Calculated properties

Crystal	Symmetry	Method	Bulk modulus [GPa]
tetragonal Sr4GaSb4	P42/nmc, #137	r2SCAN+rVV10	38